DFT results

γ-S (P2/c) | r2SCAN+rVV10 shifted to the HSE06 gap | refractive index at 589 nm for light polarized along c 2.12 | n(589 nm) for E ⊥ bc 2.41 | RI at 589 nm (along b) 2.53 [measured: S (amorphous): refractive index 1.998 (at 589 nm, 298 K); S (α, orthorhombic, Fddd): refractive index 2.0377 (at 589 nm, orthorhombic)]